{"compound": "trigonal ordered Hf0.5Zr0.5SiC2", "space_group": "P3m1, #156", "method": "PBEsol", "unit cell volume [Å³]": 104.5, "number of atoms in the cell": 8, "volume per atom [Å³]": 13.06}
{"compound": "ZnSc2O", "space_group": "R3m", "method": "LDA", "cell volume V (hexagonal axes) [Å³]": 172.1, "number of atoms in the cell": 12}
{"compound": "hexagonal Pd6SiSb2", "space_group": "P-62m, #189", "method": "r2SCAN", "unit cell volume [Å³]": 148.4, "number of formula units Z": 1}
{"compound": "rhombohedral Mg3AlGaO6 (magnesium aluminum gallium oxide)", "space_group": "R3m, #160", "method": "SevenNet-l3i5 (machine-learned potential)", "unit-cell volume (hexagonal axes, Z = 3) [Å³]": 367.9}
{"compound": "Ba2ScNbO6", "space_group": "P4/mmm", "method": "PBEsol", "unit cell volume [Å³]": 137.9, "number of atoms in the cell": 10}
{"compound": "rhombohedral Co3Al4 intermetallic", "space_group": "R-3m, #166", "method": "r2SCAN", "unit cell volume (hexagonal axes) [Å³]": 266.5, "number of formula units Z": 3}
{"compound": "monoclinic MnFe2Ni3 intermetallic", "space_group": "P2/m, #10", "method": "MEAM (force field)", "cell volume (6 atoms) [Å³]": 69.40}
{"compound": "cubic Cs2NaFeBr6 (cesium sodium iron bromide)", "space_group": "Fm-3m, #225", "method": "PET-OMat-S (machine-learned potential)", "remark": "not the ground state", "unit cell volume (40 atoms) [Å³]": 1374, "volume per atom [Å³]": 34.36}
{"compound": "orthorhombic HfWO5 (hafnium tungsten oxide)", "space_group": "Pmm2, #25", "method": "SevenNet-0 (machine-learned potential)", "unit cell volume [Å³]": 203.4, "number of formula units Z": 2, "volume per atom [Å³]": 14.53}
{"compound": "TaAu5", "space_group": "P4/mmm", "method": "SevenNet-l3i5 (machine-learned potential)", "unit cell volume (Z = 1) [Å³]": 107.5}
{"compound": "Y2SbO2", "space_group": "I4/mmm", "method": "MACE-MPA-0 (machine-learned potential)", "unit cell volume (10 atoms) [Å³]": 198.8}
{"compound": "BaV4O9", "space_group": "P4/n", "method": "r2SCAN+U", "unit cell volume (Z = 2) [Å³]": 412.2, "volume per atom [Å³]": 14.72}